GFN1-xTB (tight binding) gives Rh8Cu [I4/mmm] a unit-cell volume (18 atoms) of 256.2 Å³.
r²SCAN predicts that Al4Co3Li [Im-3m] has a unit-cell volume (Z = 2) of 188.6 Å³.
vdW-DF-cx predicts that InBiSeS2 [Pnma] has a unit-cell volume of 487.0 Å³ and a number of atoms in the cell of 20.
SCAN predicts that InCuPd2 [P4/mmm] has a unit-cell volume of 60.35 Å³ and a number of atoms in the cell of 4.